Computed values

With LDA (VWN), we obtain for ScRuCo2C [P4/mmm, tetragonal] (remark: other calculations of this phase find no net moment) a magnetic moment of 0.66 μB/formula unit.
With r2SCAN+U, we obtain for NiReF6 [Fm-3m, cubic] a magnetic moment of 5.00 μB/formula unit.